crystal; observed; theory; calculated Eg^dir [eV]; mass density [g/cm^3]; E_compound − E_competing phases [meV atom⁻¹]
dmitryivanovite (CaAl2O4); density 2945 kg/m³ (X-ray); r2SCANh; 6.19; 3.02; 13